Computed values

## In3AlN3Sb (R3m)
AM05 results
conventional cell volume (hexagonal axes, 24 atoms): 431.4 Å³